Computed values

tungsten nickel germanide (WNi₁₂Ge₃) (P4/mmm); DFT-r2SCAN; electrons per atom (filled shells, Ge 4p) 3.1; band centre from the Fermi level (filled shells, Ge 4p) -5.15 eV
intermetallic La₂YCu₆ (P6/mmm); DFT-r2SCAN; states at the Fermi level per eV per atom of its element (La 5d) 1.07; states at the Fermi level per eV per atom of its element (La 4f) 0.13; states at the Fermi level per eV per atom of its element (Y 4d) 0.92; states at the Fermi level per eV per atom of its element (Cu 3d) 0.074
scandium magnesium germanide (ScMg₂Ge) (P4/mmm); DFT-r2SCAN; reflectance (450 nm) 56 %; reflectance (550 nm) 51 %; reflectance (633 nm) 50 %; reflectance (650 nm) 50 %
C₁₆H₁₂N₂O₂ (P-1); r2SCAN+rVV10; electron mass (at 14° from [01−1]) 1.3 m_e; electron mass (at 8° from the normal to the bc plane) 3.1 m_e; electron mass (at 8° from [011]) 7.0 m_e
C₅H₁₁NO₂ (Pnma); r2SCAN+rVV10; mean Bader charge (C) 0.53 e; mean Bader charge (H) 0.09 e; mean Bader charge (O) -1.29 e; mean Bader charge (N) -1.04 e
barium lead iodide (Ba₅PbI₄) (I4/m); r2SCAN+rVV10; plasma frequency 2.77 eV; rms Fermi velocity 5.38 ×10⁵ m/s; resistivity times mean free path 35.6 ×10⁻¹⁶ Ω m²; lowest plasma frequency 2.57 eV; highest plasma frequency 3.12 eV; resistivity times mean free path along best axis 28.7 ×10⁻¹⁶ Ω m²
MoRh6Pt (P4/mmm); DFT-r2SCAN; states at the Fermi level 1.03 per eV per atom
intermetallic Ba₄MgAu (P2₁/m); DFT-r2SCAN; calculated band gap with spin-orbit coupling 0.00 eV
silver rhodium bromide (Ag₆RhBr₁₂) (R-3); r2SCAN+rVV10; resistivity times mean free path along worst axis 289 ×10⁻¹⁶ Ω m²
intermetallic BaNi₂Ga₅ (Immm); DFT-r2SCAN (remark: metallic, and in good metals electrons carry most of the heat); bulk over shear modulus 1.43; longitudinal sound speed 4.41 km/s; transverse sound speed 2.65 km/s; mean sound speed 2.94 km/s; Debye temperature 333 K; minimum lattice thermal conductivity 0.78 W/(m K)
Ba6ZnIn3Ge4 (C2); DFT-r2SCAN; mean distance from Zn to its 3 nearest neighbours 2.618 Å; mean distance from In to its 3 nearest neighbours 2.748 Å
magnesium indium fluoride (Mg₃In₂F₈) (C2/m); r2SCAN+rVV10; electrons per atom (filled shells, In 5s) 1.8; band centre from the valence band top (filled shells, In 5s) -1.56 eV; electrons per atom (filled shells, In 5p) 0.5; band centre from the valence band top (filled shells, In 5p) -3.29 eV; electrons per atom (filled shells, F 2p) 5.8; band centre from the valence band top (filled shells, F 2p) -4.90 eV
intermetallic La₂Zn₃Al₆ (P-62m); DFT-r2SCAN; plasma frequency 3.36 eV; rms Fermi velocity 5.53 ×10⁵ m/s; resistivity times mean free path 25.2 ×10⁻¹⁶ Ω m²; lowest plasma frequency 2.87 eV; highest plasma frequency 4.18 eV; resistivity times mean free path along best axis 16.5 ×10⁻¹⁶ Ω m²
intermetallic Sc₄Mg (I4/m); DFT-r2SCAN; mean Bader basin volume (Sc) 23.9 Å³; mean Bader basin volume (Mg) 24.9 Å³
ZrTeSe2 (P21/m); r2SCAN+rVV10; states at the Fermi level 0.046 per eV per atom
intermetallic AgAu₅Zn₂ (Pbam); DFT-r2SCAN; interband ε2 (3 eV) 10; interband ε2 (5 eV) 4.3